Calculated properties

Crystal; Space group; Method; Remark; Total magnetization [μB per formula unit]
Ca₂CuNi₂V₃O₁₂; Iba2; r²SCAN+U; the magnetic order is undecided; 0.00